According to r2SCAN meta-GGA, HgPb2S3 (C2/m, no. 12) has a heat of formation of -0.50 eV atom⁻¹.